Simulation summary

[hybrid DFT (HSE06)] SrCaZn2Cl8 [I-4]: calculated density = 3.021 g cm⁻³, mean NN distance = 2.402 Å, cell parameter a = 6.457 Å, lattice parameter c = 14.30 Å, mean separation ⟨d⟩ between strontium and its 8 closest neighbors = 3.018 Å, mean separation ⟨d⟩ between calcium and its 8 closest neighbors = 2.937 Å
[DFT (r2SCAN)] Sc-Ni-Pd compound Sc5NiPd2 [Pbam, orthorhombic]: CIE L* = 74, CIELAB a* = 4, color parameter b* = 5, C*_ab = 7
[DFT (r2SCAN)] potassium lithium rhenium oxide K2LiReO4 [I-4, tetragonal]: average electron effective mass = 7.10 m_0
[optB88-vdW] niobium molybdenum nitride NbMoN [P31m, trigonal]: average volume per atom = 13.0 Å³ per atom
[Boltzmann equation in r²SCAN+U] NiAsO3 [P-31m], temperature: 300: average phonon linewidth-to-frequency ratio at 300 K from the Boltzmann transport equation with r2SCAN+U = 1.36 %, wave-like tunneling fraction of the lattice thermal conductivity at 300 K from the Boltzmann transport equation with r2SCAN+U = 1.26 %
[hybrid DFT (HSE06)] CaF2 [Fm-3m], O on F's site next to interstitial F (remark: O_F–F_i(+2) has rearranged away from the named sites; shallow levels aren't counted): max. stable charge state = 2 e
[r²SCAN+rVV10] Ba3In2As4 [Pnnm]: c-axis electron effective mass = 0.11 m_0, m_e* along a = 0.15 m_0, electron effective mass along b = 0.19 m_0
[r²SCAN with HSE06 band edges] Zr5Pb3 on AlN(0001) (remark: this method failed its lab check): Φ_Bn = 1.94 eV, Φ_Bp = 3.67 eV
[r²SCAN+U] Cs2HgPu3O12 [P-1]: EFG V_zz (Cs) = -6.59 ×10²¹ V/m², EFG asymmetry parameter η at the Cs site = 0.30, magnitude of C_Q(Cs) = 0.546 MHz, highest nuclear quadrupole resonance frequency of cesium = 0.116 MHz
[DFT (r2SCAN)] Mg-Au-In compound Mg6AuIn2 [P-62m, hexagonal]: occupation n_5d per Au atom = 9.8, mean energy of the filled gold 5d states measured from the Fermi level = -5.39 eV, occupation n_5s per In atom = 1.6, mean energy of the filled indium 5s states measured from the Fermi level = -5.62 eV, occupation n_5p per In atom = 3.4, mean energy of the filled indium 5p states measured from the Fermi level = -2.53 eV
[r²SCAN+rVV10 and r²SCAN] C10H10LiNO3 [C2, monoclinic]: elastic stiffness C46 = 1.2 GPa
[r²SCAN+rVV10] Ir(111) on La2SiO5(−101) (X1 oxyorthosilicate structure): equilibrium interface separation d_eq = 2.08 Å
[DFT (r2SCAN)] zinc indium oxide Zn2In2O5 [R3m, rhombohedral], P_O (site 5 of 5), 1 in 20: cell parameter a = 3.456 Å, lattice parameter c = 34.76 Å, average distance from the dopant atom to the nearest neighboring atom = 2.189 Å, relative change in volume per atom = 3.285 %
[DFT (r2SCAN)] InVO4 [Pnc2], at 600 K: force from third-order IFCs as % of that from second-order IFCs at classical thermal displacements = 20, four-phonon scattering as a percentage of all scattering of heat-carrying phonons = 15, off-diagonal contribution to lattice thermal conductivity in percent = 19
[r²SCAN+rVV10] Ce2GeAt2 [P-3m1, trigonal]: average volume per atom = 37.8 Å³ per atom
[DFT (r2SCAN)] Ag5Al [P4/mmm], +0.75% uniaxial strain along [100]: lattice parameter c = 11.90 Å, calculated density = 9.249 g cm⁻³, mean NN distance = 2.833 Å, shortest Ag–neighbor distance in the first coordination shell = 2.770 Å, longest Ag–neighbour distance in the first coordination sphere = 2.935 Å, mean transverse strain ε_trans = -0.275 %
[r²SCAN+U] spinel manganese orthotitanate [Fd-3m, cubic]: enthalpy of formation = -2.56 eV/atom; vs experiment: Mn2TiO4 (phase not stated): formation enthalpy = -1750 kJ/mol (298 K)
[DFT (r2SCAN)] Na3La2(BO3)3 [Amm2]: E_hull = 0.0 meV per atom, atomization energy per atom = 6.11 eV/atom, calculated density = 4.09 g cm⁻³
[DFT (r2SCAN)] Ba3ZnGa2 [Cmmm]: bulk elastic modulus = 25 GPa
[r²SCAN + SOC] mercury zinc oxide HgZn3O4 [Pmn2_1, orthorhombic] (remark: The undoped crystal's own electrons and holes change the coefficient by 10 μV/K or more up to 10¹⁹ per cm³ at 300 K, up to 10²⁰ at 600 K and up to 10²⁰ at 900 K, and the second set's often at heavier doping and lower temperature too. Those values, of which some even have their sign reversed, hang on the gap, and on giving electrons and holes the same relaxation time. r2SCAN usually makes a gap too narrow. HSE06 gives these bands a gap of 1.22 eV): electrical conductivity per relaxation time σ/τ of the undoped material at 300 K = 0.25 ×10¹⁸ per Ω m s, electrical conductivity per relaxation time σ/τ of the undoped material at 600 K = 1.3 ×10¹⁸ per Ω m s, electrical conductivity per relaxation time σ/τ of the undoped material at 900 K = 2.8 ×10¹⁸ per Ω m s
[r²SCAN+U] CaCo2F6 [P-31m]: average volume per atom = 13.1 Å³ per atom
[r²SCAN+rVV10 shifted to the HSE06 gap] C2H8N8O6 [P-1, triclinic]: n_∞ = 1.87, electronic contribution to the dielectric constant = 3.50, refractive index at 589 nm = 2.02, birefringence in the long-wavelength limit = 0.628, birefringence (λ = 589 nm) = 0.919, direct absorption edge (α = 1 μm⁻¹) = 2.64 eV
[r²SCAN with HSE06 band edges] lithium magnesium osmium hydride LiMg4Os2H13 [P6_3/mmc, hexagonal], V_Li (remark: further charges may be stable): (+1/−1) defect level above the top of the valence band = 1.96 eV, (+1/−1) defect level below the bottom of the conduction band = 2.63 eV
[DFT-PBEsol] yttrium scandium copper oxide Y2ScCu3O6 [C2/m, monoclinic] (remark: doubtful: it relaxed to a cell whose proportions differ from the given one's by over 8%): average electron effective mass = 0.65 m_0